SrCaZn2Cl8 (I-4), [001]–[110] shear strain: +1.8%; r²SCAN+D4+SOC; calculated smallest direct gap 5.116 eV
Zn2SnSiSb4 (I-4); HSE; calculated smallest direct gap 0.869 eV